Computed values

formula; symmetry; functional; result
MgNi₂Ga; #123; WC; unit cell volume (4 atoms) 51.49 Å³
GaN; -; PBEsol; "volume of the conventional unit cell 45.52 Å³; number of formula units Z 2; volume per atom 11.38 Å³"
Y₃ScAl₄O₁₂; #6; r2SCAN; conventional cell volume (20 atoms) 199.6 Å³
Ru₂ZnSi; #225; r2SCAN; unit cell volume (Z = 4) 203.5 Å³
Cs₂CoS₂F; #164; r2SCAN; "cell volume V 132.7 Å³; number of atoms in the cell 6; volume per atom 22.11 Å³"
Co₂WReO₈; #3; PBE; "unit cell volume 130.8 Å³; number of atoms in the cell 12"
Bi₄Mn₃FeO₁₂; #146; PBE+U; "cell volume V (hexagonal axes, 60 atoms) 772.8 Å³; volume per atom 12.88 Å³"
BaBi₂O₅; #63; r2SCAN; volume of the conventional unit cell (Z = 4) 565.8 Å³
Hf₄Zr₃IrSi₈; #6; PET-OMat-S (machine-learned potential); "unit-cell volume 271.0 Å³; number of formula units Z 1"
Li₃NbS₃Te; #160; PBEsol; unit cell volume (hexagonal axes, 24 atoms) 685.9 Å³
Sb₂GaN₂As; #156; HSEsol; "unit cell volume 109.1 Å³; number of formula units Z 1"
CdAl₂SiSb₄; #121; r2SCAN+rVV10; "cell volume V 471.7 Å³; number of formula units Z 2"
Mn₃Ta₂O₈; #88; r2SCAN+U; "unit cell volume 1249 Å³; number of formula units Z 8; volume per atom 12.01 Å³"
TlCuS; #129; r2SCAN+rVV10; "unit cell volume 122.8 Å³; number of atoms in the cell 6; volume per atom 20.47 Å³"
NdN; #225; optB86b-vdW; conventional cell volume (8 atoms) 135.5 Å³
LuAsO4; I41/amd; HSE06; volume of the conventional unit cell (24 atoms) 304.1 Å³